At the r²SCAN level, PtCoAl (C2/m) (remark: doubtful) shows a volume of the unit cell of 159.2 Å³ and a number of formula units Z of 4. According to r²SCAN, Ca₆S₅ (C2/m) has a volume of the unit cell (22 atoms) of 549.4 Å³. According to HSEsol, Ti₂Nb₂N₃ (I4/mmm) has a volume of the unit cell (Z = 2) of 153.3 Å³. According to r²SCAN, Sr₇Ag₂₄CuF₄₈ (Cmm2) has a volume of the unit cell of 2683 Å³ and a number of atoms in the cell of 160.